First-principles data

We ran MACE-MPA-0 (machine-learned potential) on TaRhNi₂ (I4/mmm) and found that its unit cell volume is 107.2 Å³ and its number of formula units Z is 2.

We ran MACE-MPA-0 (machine-learned potential) on CdZnTe₂ (P3m1) and found that its unit cell volume is 398.8 Å³ and its number of formula units Z is 3.

We ran MS0 on Mo₃As₂P (R32) and found that its unit cell volume (hexagonal axes) is 275.9 Å³, its number of formula units Z is 3 and its volume per atom is 15.33 Å³.

When In₂AlGaO₆ (R3) is calculated with DFT-PBE, the unit cell volume (hexagonal axes) is 337.9 Å³, the number of formula units Z is 3 and the volume per atom is 11.26 Å³.

We ran hybrid DFT (HSE06) on Mg₂W₃O₈ (P6₃mc) (remark: doubtful: the cells may differ in a second way, such as a distortion that only some of them made, so their differences needn't come from the stated change) and found that its unit cell volume is 298.2 Å³ and its number of formula units Z is 2.

When Sc3SnO2 (P63/mmc) is calculated with DFT (LDA), the unit cell volume (12 atoms) is 167.6 Å³.

When SnSi₅Ge₆ (P3m1) is calculated with DFT-PBEsol, the unit cell volume (Z = 1) is 267.6 Å³.

When WRu₂ (I4₁/amd) is calculated with DFT (r2SCAN), the unit cell volume is 343.9 Å³, the number of atoms in the cell is 24 and the volume per atom is 14.33 Å³.

When Fe₄Co₃ (I4/mmm) is calculated with DFT-PBEsol, the unit cell volume is 153.7 Å³ and the number of formula units Z is 2.

We ran DFT (r2SCAN) on GaIn₄BP₆ (Cm) and found that its unit cell volume (Z = 2) is 531.2 Å³.

When LaSbO3 (P21/m) is calculated with DFT-PBE, the unit cell volume is 165.1 Å³ and the number of atoms in the cell is 10.

We ran DFT-PBE on NaCl-type WN and found that its unit cell volume (Z = 4) is 82.77 Å³.